{"formula": "YFeF6", "sg": "Fm-3m", "xc": "r²SCAN+U", "mean atomic spin moment of iron including its induced spin density [Bohr magnetons]": 5}
{"formula": "Ba1 O6 Os2", "sg": "#162", "xc": "r2SCAN", "mean atomic spin moment of osmium including its induced spin density [Bohr magnetons]": 2.25}
{"formula": "O9 P2 V1 Zn2", "sg": "#108", "xc": "r²SCAN+U", "mean atomic spin moment of vanadium including its induced spin density [Bohr magnetons]": 1}
{"formula": "YTiSi2O7", "sg": "C2", "xc": "r²SCAN+U", "mean atomic spin moment of titanium including its induced spin density [Bohr magnetons]": 1}
{"formula": "Cs2 O6 Os1 Rb3", "sg": "#12", "xc": "r2SCAN", "mean atomic spin moment of osmium including its induced spin density [Bohr magnetons]": 1}
{"formula": "cobalt tellurite (CoTeO3)", "sg": "#62", "xc": "r²SCAN+U", "mean atomic spin moment of cobalt including its induced spin density [Bohr magnetons]": 3}
{"formula": "Cs2ZnCrS4", "sg": "Fddd", "xc": "r²SCAN+rVV10", "mean atomic spin moment of chromium including its induced spin density [Bohr magnetons]": 2}
{"formula": "Na3MnF6", "sg": "P21/c", "xc": "r²SCAN+U", "mean atomic spin moment of manganese including its induced spin density [Bohr magnetons]": 4}
{"formula": "LaYTi2O6", "sg": "Pmc21", "xc": "r²SCAN+U", "mean atomic spin moment of titanium including its induced spin density [Bohr magnetons]": 1}
{"formula": "Ti6FeAs2", "sg": "P-62m", "xc": "r2SCAN", "remark": "With all its spins parallel, the crystal lies 0.79 meV per spin above this order in r2SCAN, which is far more than in the model. So its spins don't follow the model, and none of these values can be relied on", "mean atomic spin moment of iron including its induced spin density [Bohr magnetons]": 0.51}
{"formula": "Eu1 Mn2 O3", "sg": "#164", "xc": "r²SCAN+U", "mean atomic spin moment of europium including its induced spin density [Bohr magnetons]": 6.97, "mean atomic spin moment of manganese including its induced spin density [Bohr magnetons]": 4.94}
{"formula": "Ba3 Ni1 O9 Ru2", "sg": "#194", "xc": "r2SCAN", "mean atomic spin moment of nickel including its induced spin density [Bohr magnetons]": 1.93, "mean atomic spin moment of ruthenium including its induced spin density [Bohr magnetons]": 2.78}
{"formula": "Ba2 Fe1 O4", "sg": "#14", "xc": "r²SCAN+U", "mean atomic spin moment of iron including its induced spin density [Bohr magnetons]": 4}
{"formula": "CsNa2MnO4", "sg": "I-42m", "xc": "r²SCAN+U", "mean atomic spin moment of manganese including its induced spin density [Bohr magnetons]": 2}
{"formula": "Nb6VCr", "sg": "I4/mmm", "xc": "r2SCAN", "mean atomic spin moment of vanadium including its induced spin density [Bohr magnetons]": 1.72, "mean atomic spin moment of chromium including its induced spin density [Bohr magnetons]": 1.57}
{"formula": "Ba2 In1 O6 Re1", "sg": "#225", "xc": "r2SCAN", "mean atomic spin moment of rhenium including its induced spin density [Bohr magnetons]": 1.98}
{"formula": "Rb2CrCl5·H2O", "sg": "#62", "xc": "r²SCAN+U", "mean atomic spin moment of chromium including its induced spin density [Bohr magnetons]": 3}
{"formula": "F6 Rb3 V1", "sg": "#12", "xc": "r²SCAN+U", "mean atomic spin moment of vanadium including its induced spin density [Bohr magnetons]": 2}